Calculated properties

crystal & system & theory & calculated widest gap in the density of states around E$_F$ [eV] & calculated ε(lowest unoccupied) − ε(highest occupied) [eV] \\
\hline
stannite-type CdCu$_2$SiTe$_4$ & Cd-site Pt, 1 in 4 & MS-PBEl & 0.401 & 0.000 \\